Calculated properties

Task: estimate the SevenNet-l3i5+D3(BJ) (machine-learned potential) result for Sn2GeSiO8 (P-1, triclinic).
Answer: conventional cell volume 125.1 Å³ and number of formula units Z 1

Task: estimate the EAM (force field) result for the Ni-Pt-Cu compound NiPt2Cu3 (Pmmm, orthorhombic).
Answer: cell volume (Z = 1) 73.03 Å³